Simulation summary

| formula | space group | system | method | remark | result |
|---|---|---|---|---|---|
| quartz (SiO2) | #154 | complex formed by gallium replacing silicon and magnesium replacing silicon | r²SCAN | Ga_Si–Mg_Si(-3) may not be converged | (-3/-2) charge transition level above the VBM 4.06 eV |
| cubic Zn3BeSe4 | #215 | nitrogen replacing selenium | HSE | - | (-1/0) charge transition level above the VBM 0.15 eV; (-1/0) charge transition level below the CBM 2.84 eV |
| tetradymite-type Sb2Te2Se | - | selenium monovacancy | r2SCAN+rVV10 with HSE06 band edges | - | (0/+2) charge transition level above the VBM 0.30 eV; (0/+2) charge transition level below the CBM 0.04 eV |
| trigonal AgMgGaF6 | #163 | praseodymium replacing silver | DD-RSH-CAM | further charges may be stable; 4f levels left out | (+1/+2) charge transition level above the VBM 6.99 eV; (+1/+2) charge transition level below the CBM 1.64 eV |
| wurtzite AlN | #186 | complex formed by silicon replacing aluminum and a nitrogen interstitial | r²SCAN | - | (+1/+2) charge transition level above the VBM 0.81 eV; (0/+1) charge transition level above the VBM 1.19 eV |
| hexagonal BaAl(BO3)F2 | #190 | oxygen monovacancy | HSE | further charges may be stable | (0/+2) charge transition level above the VBM 3.94 eV; (0/+2) charge transition level below the CBM 4.37 eV; (-1/0) charge transition level above the VBM 7.58 eV; (-1/0) charge transition level below the CBM 0.72 eV; (-2/-1) charge transition level above the VBM 7.66 eV; (-2/-1) charge transition level below the CBM 0.64 eV |
| a-O66.67Hf33.33 | - | electrons trapped by the film itself, arithmetic mean over sites | r²SCAN | the same calculation in HSE06 failed its lab check; a learned potential made the glass | (-1/0) charge transition level above the VBM 4.19 eV; (-2/-1) charge transition level above the VBM 4.08 eV; (-2/0) charge transition level above the VBM 4.14 eV |
| rhombohedral MgAl2S4 | #166 | lithium replacing magnesium | DD-RSH-CAM | - | (0/+1) charge transition level above the VBM 0.19 eV; (0/+1) charge transition level below the CBM 3.55 eV; (-1/0) charge transition level above the VBM 0.87 eV; (-1/0) charge transition level below the CBM 2.88 eV |
| tetragonal Hf3GeO8 | #121 | germanium interstitial | HSE | - | (+2/+4) charge transition level above the VBM 3.24 eV; (+2/+4) charge transition level below the CBM 3.15 eV; (0/+2) charge transition level above the VBM 3.74 eV; (0/+2) charge transition level below the CBM 2.64 eV; (-2/0) charge transition level above the VBM 4.42 eV; (-2/0) charge transition level below the CBM 1.96 eV |
| InAlN2 | Pna21 | interstitial H | r2SCAN with HSE06 band edges | - | (0/+1) charge transition level above the VBM 2.75 eV; (0/+1) charge transition level below the CBM 0.03 eV |
| monoclinic Cd3O2S | #9 | sulfur on the cadmium site, Wyck. 4a, frac. coords. 0 0.08 0 | r2SCAN with HSE06 band edges | further charges may be stable | (+2/+4) charge transition level above the VBM 0.83 eV |
| Zr3O3N2 | Cmcm | interstitial O | HSE | - | (-2/0) charge transition level above the VBM 1.88 eV; (-2/0) charge transition level below the CBM 2.20 eV |
| a-N57.14Si42.86 | - | yttrium replacing silicon, arithmetic mean over sites | r²SCAN | the same calculation in HSE06 failed its lab check in oxides; a learned potential made the glass | (-1/0) charge transition level above the VBM 0.34 eV |
| monoclinic La2Si2O7 | #12 | aluminum replacing silicon | HSE | - | (0/+1) charge transition level above the VBM 0.45 eV; (0/+1) charge transition level below the CBM 5.77 eV; (-1/0) charge transition level above the VBM 0.94 eV; (-1/0) charge transition level below the CBM 5.28 eV |
| rhombohedral CaGe(BO3)2 | #148 | boron monovacancy | r2SCAN with HSE06 band edges | - | (+1/+2) charge transition level above the VBM 1.25 eV; (+1/+2) charge transition level below the CBM 5.46 eV; (-1/+1) charge transition level above the VBM 2.94 eV; (-1/+1) charge transition level below the CBM 3.76 eV; (-2/-1) charge transition level above the VBM 3.53 eV; (-2/-1) charge transition level below the CBM 3.17 eV |
| orthorhombic Cs2SO4 | - | nitrogen replacing oxygen, Wyckoff position 4c at (0.2, 0.25, 0.45) | HSE | - | (0/+1) charge transition level above the VBM 1.29 eV; (0/+1) charge transition level below the CBM 5.73 eV; (-1/0) charge transition level above the VBM 3.25 eV; (-1/0) charge transition level below the CBM 3.77 eV |
| orthorhombic CdBeSe2 | #33 | selenium on the cadmium site | r2SCAN with HSE06 band edges | - | (-2/-1) charge transition level above the VBM 1.84 eV; (-2/-1) charge transition level below the CBM 0.98 eV |
| tetragonal Sr3Ga2O6 | #139 | fluorine replacing oxygen, 8g site at (0, 0.5, 0.08) | r2SCAN with HSE06 band edges | - | (0/+1) charge transition level above the VBM 2.83 eV; (0/+1) charge transition level below the CBM 0.02 eV |
| wurtzite ZnO | - | complex formed by nitrogen replacing oxygen and sodium replacing zinc | r²SCAN | - | (-1/+2) charge transition level above the VBM 0.04 eV |
| monoclinic Sr4BiI5 | #12 | strontium interstitial | DD-RSH-CAM | further charges may be stable | (+1/+2) charge transition level above the VBM 1.83 eV; (+1/+2) charge transition level below the CBM 0.88 eV |
| tetragonal MgGa2SnAs4 | #121 | magnesium monovacancy | DD-RSH-CAM | - | (-2/-1) charge transition level above the VBM 0.60 eV; (-2/-1) charge transition level below the CBM 0.71 eV |
| 4H-SiC | P63mc | Ti on Si's site next to interstitial H | r²SCAN | - | (-1/+1) charge transition level above the VBM 1.43 eV |
| monoclinic Tl3BS3 | #11 | sulfur on the boron site | r2SCAN with HSE06 band edges | - | (-1/+1) charge transition level above the VBM 0.91 eV; (-1/+1) charge transition level below the CBM 0.85 eV |
| monoclinic CuPt2S4 | #10 | chlorine replacing sulfur, Wyckoff site 2m, x = 0.25, y = 0, z = 0.76 | r2SCAN with HSE06 band edges | - | (0/+1) charge transition level above the VBM 0.85 eV; (0/+1) charge transition level below the CBM 0.06 eV |